Crystal, Space group, Functional, C_abs/V of a small sphere in water (400–700 nm) [μm²/μm³], C_abs/V of a small sphere in water (700–1350 nm) [μm²/μm³]
tetragonal BaRh4P2, P42/mnm, r2SCAN, 17, 3.7
monoclinic Ti2Rh3Zn2, C2/m, r2SCAN, 9.1, 4.2
Zr2Pd3Zn, P4mm, r2SCAN, 12, 5.6
orthorhombic SrAcPt2, Amm2, r2SCAN, 14, 8.3